Calculated properties

crystal	space group	method	remark	result
LaAgN	P4/nmm	r2SCAN	-	cell volume V 111.9 Å³; number of formula units Z 2
Ga2GeS	No. 122	MACE-MPA-0 (machine-learned potential)	-	cell volume (16 atoms) 364.6 Å³; volume per atom 22.79 Å³
ordered SnS0.25Te0.75	No. 160	PBEsol	-	volume of the unit cell (hexagonal axes) 721.3 Å³; number of atoms in the cell 24; volume per atom 30.06 Å³
In4AlPSb4	No. 160	PET-OMAD-S (machine-learned potential)	-	cell volume (hexagonal axes) 944.5 Å³; number of formula units Z 3
Cs2SnVCl6	No. 225	r2SCAN+U+rVV10	-	unit cell volume (Z = 4) 1170 Å³
Rb4Cu5O10	No. 69	r2SCAN	-	volume of the unit cell 1301 Å³; number of atoms in the cell 76; volume per atom 17.12 Å³
Nb2Si	No. 140	r2SCAN	-	unit-cell volume (12 atoms) 195.6 Å³; volume per atom 16.30 Å³
Rh2CdGa3	Fmmm	PBEsol	-	volume of the unit cell (24 atoms) 422.9 Å³; volume per atom 17.62 Å³
SrZnSi2O6	No. 15	SevenNet-0 (machine-learned potential)	-	volume of the conventional unit cell (Z = 4) 485.1 Å³; volume per atom 12.13 Å³
In4Ga2P3Sb3	No. 25	HISS	-	unit cell volume (Z = 1) 330.6 Å³
Ba2TiNbO6	No. 123	r2SCAN	-	volume of the unit cell 132.9 Å³; number of atoms in the cell 10; volume per atom 13.29 Å³
NaTiVS4	No. 8	r2SCAN	-	volume of the conventional unit cell 283.9 Å³; number of atoms in the cell 14; volume per atom 20.28 Å³
Ac2SeTeBr2	No. 164	r2SCAN	-	unit cell volume (Z = 1) 192.1 Å³; volume per atom 32.02 Å³
AgHg2InSe2S2	No. 7	PBEsol	-	conventional cell volume 421.3 Å³; number of formula units Z 2
NbVAl6	P4/mmm	r2SCAN-L	-	conventional cell volume (Z = 1) 119.9 Å³
GeTe2 (germanium ditelluride)	No. 164	HISS	-	volume of the unit cell (Z = 1) 80.30 Å³
Y3Ag2Sn	No. 65	r2SCAN	-	cell volume 298.8 Å³; number of atoms in the cell 12
V2N (divanadium nitride)	No. 166	GFN1-xTB (tight binding)	-	unit cell volume (hexagonal axes) 91.31 Å³; number of atoms in the cell 9; volume per atom 10.15 Å³
In2Te	No. 12	r2SCAN	doubtful	cell volume V 369.6 Å³; number of formula units Z 4; volume per atom 30.80 Å³
WN2 (tungsten dinitride)	No. 194	PET-OMAD-S (machine-learned potential)	-	conventional cell volume 56.54 Å³; number of formula units Z 2
BaGaF5	No. 19	r2SCAN	-	unit cell volume (28 atoms) 390.0 Å³
ScH2F	P4/mmm	PET-MAD-S 1.6 (machine-learned potential)	-	cell volume (4 atoms) 61.05 Å³; volume per atom 15.26 Å³
PtSe	No. 225	PBEsol	-	cell volume 141.5 Å³; number of atoms in the cell 8
fluorite-type platinum dialuminide	-	r2SCAN	-	cell volume V 205.6 Å³; number of formula units Z 4